Computed values

tetragonal YSn₂Bi (P4/mmm) | r²SCAN+rVV10 | nearest neighbours (Sn–Sn): 3.24 Å | nearest neighbours (Y–Bi): 3.24 Å
rhombohedral Mg₂BiN (R-3m) | r2SCAN | elastic constant (C11): 203 GPa | elastic constant (C12): 59.5 GPa | elastic constant (C13): 11.4 GPa | elastic constant (C33): 138 GPa | elastic constant (C44): 14.0 GPa | elastic constant (C14): -7.4 GPa
Cs2PbCl2At2 (I4/mmm), at 6 GPa | r2SCAN (remark: without LO-TO splitting) | top optical phonon: 231 cm-1
orthorhombic CdBeSe₂ (Pna2₁), at 600 K | r2SCAN | frequency below which heat is carried in 100 nm grains (50%): 39 cm-1 | frequency below which heat is carried in 100 nm grains (90%): 146 cm-1
trigonal lithium calcium phosphate (P31c) | r2SCAN | refractive indices for light polarised (across c): 1.632 | refractive indices for light polarised (along c): 1.637
tetragonal CdNiSn₂N₄ (I-4), 1 + 1 superlattice | LAK | density of states within about 0.4 eV of the Fermi level: 0.285 states/eV per atom | spin polarisation near the Fermi level: -96.06 % | largest spin moment on one atom: 1.560 μB
tetragonal MgZnO₂ (P-4m2), at 3 GPa | r2SCAN | volume: 11.6 Å³/atom
tetragonal PtCu₄ (I4/m) | optB88-vdW (remark: doubtful: it includes the strain energy of another functional's geometry) | energy of formation: -0.08 eV/atom